Computed values

iron palladium platinum telluride Fe2PdPtTe8 in C2/m
functional: PBEsol+DMFT
linear specific heat coefficient γ: 41.26 mJ/(mol K²)

Pb-substituted NiZn (5 of 10 Zn sites)
functional: r²SCAN
remark: it fails the test of stability
relative formation volume: -4.85 %
formation energy: 0.0675 eV/atom
signed distance to the convex hull of competing phases (negative if stable): 0.1943 eV/atom

chromium niobium oxide CrNbO4 in P2_12_12
functional: a learned potential, harmonic, on a structure that the potential relaxed and DFT didn't
edge ratio ν_high/ν_low of the lowest-lying vibrational band gap predicted by an ML potential (1 for a gapless spectrum): 1
zero-point vibrational energy (ZPVE) from a machine-learning interatomic potential: 74.6 meV atom⁻¹
vibrational entropy at 298 K by a learned potential: 94.8 J/(mol K)

sodium gadolinium rhodium hydride NaGdRhH6 in F-43m
functional: r²SCAN
distance to the convex hull: 2 meV atom⁻¹
E_coh: 3.24 eV atom⁻¹
DOS at E_F: 0.18 per eV per atom
γ_band: 3.69 mJ/(mol K²)
D_calc: 5.44 g cm⁻³

Pt-substituted AuIn2 (3 of 7 Au sites)
functional: r²SCAN
relative formation volume: -1.15 %
formation energy: -0.448 eV/atom
signed distance to the convex hull of competing phases (negative if stable): -0.0087 eV/atom

RbAgHfTeSeS in P2_1/m
functional: r2SCAN+rVV10
distance to the convex hull: 0.0 meV atom⁻¹
E_coh: 4.39 eV atom⁻¹
DOS at E_F: 0.06 per eV per atom
γ_band: 0.78 mJ/(mol K²)
D_calc: 6.31 g cm⁻³
formation energy per atom including spin-orbit coupling: -1.228 eV atom⁻¹

BaLaNi2 in Amm2
functional: r²SCAN
distance to the convex hull: 153 meV atom⁻¹
E_coh: 3.87 eV atom⁻¹
DOS at E_F: 1.01 per eV per atom
γ_band: 9.48 mJ/(mol K²)
D_calc: 5.95 g cm⁻³

strontium bismuth oxide Sr3BiO6 in R-3
functional: r²SCAN
molar heat capacity at constant volume at 50 K: 50 J/(mol K)
molar heat capacity at constant volume at 100 K: 115 J/(mol K)
molar heat capacity at constant volume at 200 K: 187 J/(mol K)
molar heat capacity at constant volume at 298 K: 216 J/(mol K)
molar heat capacity at constant volume at 600 K: 240 J/(mol K)
molar heat capacity at constant volume at 1000 K: 246 J/(mol K)

magnesium sulfide MgS in R3m
functional: r²SCAN
lattice vibrational entropy at 50 K: 3.6 J/(mol K)
lattice vibrational entropy at 100 K: 13.2 J/(mol K)
lattice vibrational entropy at 200 K: 33.8 J/(mol K)
lattice vibrational entropy at 298 K: 50.2 J/(mol K)
lattice vibrational entropy at 600 K: 82.6 J/(mol K)
lattice vibrational entropy at 1000 K: 107.6 J/(mol K)
experimental value: MgS (niningerite, Fm-3m): standard entropy = 50.3 J/(mol K) (298.15 K)

yttrium aluminum sulfide Y4AlS3 in Pm-3m, temperature: 300
functional: self-consistent phonons (a learned potential corrected by r2SCAN, on DFT's structure as the potential relaxed it when warm)
vibrational entropy at 300 K from SCPH with an r2SCAN-corrected machine-learning potential: 240.0 J/(mol K)
lowest temperature of dynamical stability from SCPH with an r2SCAN-corrected MLIP: 0.0 K
anharmonicity measure σ^A at 300 K without zero-point motion (SCPH, r2SCAN-corrected potential): 0.17

Pd2PtTe4 in C2/m
functional: r²SCAN
distance to the convex hull: 88 meV atom⁻¹
E_coh: 3.59 eV atom⁻¹
DOS at E_F: 0.47 per eV per atom
γ_band: 7.70 mJ/(mol K²)
D_calc: 9.24 g cm⁻³
formation energy per atom including spin-orbit coupling: -0.292 eV atom⁻¹

BaRh2GeAs in I4mm
functional: PBEsol+DMFT
linear specific heat coefficient γ: 5.785 mJ/(mol K²)

La-Fe-Al compound La5Fe2Al3 in Cmcm
functional: r²SCAN
distance to the convex hull: 97 meV atom⁻¹
E_coh: 4.17 eV atom⁻¹
DOS at E_F: 0.79 per eV per atom
γ_band: 18.5 mJ/(mol K²)
D_calc: 5.54 g cm⁻³

MoOBr2 in C2/m
functional: PBEsol+DMFT
linear specific heat coefficient γ: 5.328 mJ/(mol K²)

Ti4ZnC2Bi in P-6m2
functional: r²SCAN
distance to the convex hull: 94 meV atom⁻¹
E_coh: 5.30 eV atom⁻¹
DOS at E_F: 0.54 per eV per atom
γ_band: 10.08 mJ/(mol K²)
D_calc: 6.87 g cm⁻³
formation energy per atom including spin-orbit coupling: -0.573 eV atom⁻¹

Rb2CuV2O4(PO4)2 in P21/c
functional: r²SCAN
lattice vibrational entropy at 50 K: 51 J/(mol K)
lattice vibrational entropy at 100 K: 137 J/(mol K)
lattice vibrational entropy at 200 K: 287 J/(mol K)
lattice vibrational entropy at 298 K: 407 J/(mol K)
lattice vibrational entropy at 600 K: 671 J/(mol K)
lattice vibrational entropy at 1000 K: 895 J/(mol K)

Ba-Sr-Ca compound Ba3Sr2Ca4 in C2/m
functional: r²SCAN
distance to the convex hull: 16 meV atom⁻¹
E_coh: 2.00 eV atom⁻¹
DOS at E_F: 0.84 per eV per atom
γ_band: 17.91 mJ/(mol K²)
D_calc: 2.57 g cm⁻³

CdC2O4 in P21/c
functional: r²SCAN
molar heat capacity at constant volume at 50 K: 24.5 J/(mol K)
molar heat capacity at constant volume at 100 K: 53.9 J/(mol K)
molar heat capacity at constant volume at 200 K: 86.8 J/(mol K)
molar heat capacity at constant volume at 298 K: 107.1 J/(mol K)
molar heat capacity at constant volume at 600 K: 141.4 J/(mol K)
molar heat capacity at constant volume at 1000 K: 158.9 J/(mol K)

SnTe2 in P21/m
functional: r2SCAN+rVV10
distance to the convex hull: 48 meV atom⁻¹
E_coh: 2.97 eV atom⁻¹
DOS at E_F: 0.20 per eV per atom
γ_band: 1.38 mJ/(mol K²)
D_calc: 6.42 g cm⁻³
formation energy per atom including spin-orbit coupling: -0.145 eV atom⁻¹

Heusler DyAg2In
functional: r²SCAN
molar heat capacity at constant volume at 50 K: 57.2 J/(mol K)
molar heat capacity at constant volume at 100 K: 84.8 J/(mol K)
molar heat capacity at constant volume at 200 K: 95.6 J/(mol K)
molar heat capacity at constant volume at 298 K: 98.0 J/(mol K)
molar heat capacity at constant volume at 600 K: 99.2 J/(mol K)
molar heat capacity at constant volume at 1000 K: 99.6 J/(mol K)

InAlBAs3 in Pmn2_1
functional: r²SCAN
lowest optical phonon frequency at Γ (imaginary shown as negative): 51.49 cm^-1
mean linear expansion coefficient α at 300 K: 5.501 ×10⁻⁶ K⁻¹
thermodynamic Grüneisen parameter γ_th at 300 K: 0.754
isobaric heat capacity C_p at T = 300 K: 130.20 J/(mol K)
S at 298.15 K: 167.10 J/(mol K)

Sr2Pt5Au5 in Pmmm
functional: r²SCAN
distance to the convex hull: 0.0 meV atom⁻¹
E_coh: 4.65 eV atom⁻¹
DOS at E_F: 0.38 per eV per atom
γ_band: 10.7 mJ/(mol K²)
D_calc: 14.86 g cm⁻³
formation energy per atom including spin-orbit coupling: -0.550 eV atom⁻¹

Y2FeIrGa4 in Amm2
functional: PBEsol+DMFT
remark: not the ground state
linear specific heat coefficient γ: 60.592 mJ/(mol K²)

a-TaAlBiOx (Ta:Al:Bi = 59:28:13)
functional: r2SCAN+rVV10
remark: a learned potential made the glass
vibrational entropy at 300 K: 2.39 k_B per atom
energy of zero-point motion: 74.0 meV atom⁻¹

lanthanum aluminum silicide La2AlSi in Amm2
functional: r²SCAN
distance to the convex hull: 0.0 meV atom⁻¹
E_coh: 4.70 eV atom⁻¹
DOS at E_F: 0.44 per eV per atom
γ_band: 4.20 mJ/(mol K²)
D_calc: 4.99 g cm⁻³

BaNiZn in P4/nmm
functional: r2SCAN+rVV10
distance to the convex hull: 99 meV atom⁻¹
E_coh: 3.01 eV atom⁻¹
DOS at E_F: 0.70 per eV per atom
γ_band: 4.95 mJ/(mol K²)
D_calc: 5.54 g cm⁻³

Y-Fe-Al compound YFe4Al8 in I4/mmm
functional: r²SCAN
lattice vibrational entropy at 50 K: 10 J/(mol K)
lattice vibrational entropy at 100 K: 62 J/(mol K)
lattice vibrational entropy at 200 K: 198 J/(mol K)
lattice vibrational entropy at 298 K: 304 J/(mol K)
lattice vibrational entropy at 600 K: 516 J/(mol K)
lattice vibrational entropy at 1000 K: 679 J/(mol K)

titanium antimonide TiSb2 in I4/mcm
functional: a learned potential, harmonic, at constant volume, without any electrons' part, on a structure that the potential relaxed and DFT didn't
MLIP harmonic C_V(298 K): 70.8 J/(mol K)

cobalt aluminum oxide Co2AlO4 in Imma
functional: r2SCAN+U
molar heat capacity at constant volume at 50 K: 7.0 J/(mol K)
molar heat capacity at constant volume at 100 K: 30.8 J/(mol K)
molar heat capacity at constant volume at 200 K: 84.0 J/(mol K)
molar heat capacity at constant volume at 298 K: 119.7 J/(mol K)
molar heat capacity at constant volume at 600 K: 157.5 J/(mol K)
molar heat capacity at constant volume at 1000 K: 168.0 J/(mol K)

KMn(CN)3 in P2_1/c
functional: r²SCAN
lattice vibrational entropy at 50 K: 20.8 J/(mol K)
lattice vibrational entropy at 100 K: 59.2 J/(mol K)
lattice vibrational entropy at 200 K: 128.0 J/(mol K)
lattice vibrational entropy at 298 K: 181.6 J/(mol K)
lattice vibrational entropy at 600 K: 292.8 J/(mol K)
lattice vibrational entropy at 1000 K: 383.2 J/(mol K)

strontium indium hafnium oxide Sr2InHfO6 in P2_1/c
functional: r²SCAN
distance to the convex hull: 106 meV atom⁻¹
E_coh: 5.76 eV atom⁻¹
DOS at E_F: 0.65 per eV per atom
γ_band: 15.2 mJ/(mol K²)
D_calc: 6.74 g cm⁻³
formation energy per atom including spin-orbit coupling: -2.819 eV atom⁻¹

Sr2CaPdPt6B2 in R-3m
functional: r²SCAN
distance to the convex hull: 0.0 meV atom⁻¹
E_coh: 5.55 eV atom⁻¹
DOS at E_F: 0.17 per eV per atom
γ_band: 4.8 mJ/(mol K²)
D_calc: 12.21 g cm⁻³
formation energy per atom including spin-orbit coupling: -0.835 eV atom⁻¹